First-principles data

Calculations on Se_i in Zn3Se2S in Cc with r2SCAN with HSE06 band edges yield a (+2/+1) level relative to the valence band maximum of 0.31 eV and a (+2/+1) level's depth below the conduction band minimum of 2.36 eV.
Calculations on N on S's site in Zn3TeS2 in Cc (site 4a at 0.4 0.26 0.64) with r2SCAN with HSE06 band edges yield a (0/-1) level relative to the valence band maximum of 0.07 eV and a (0/-1) level's depth below the conduction band minimum of 2.50 eV.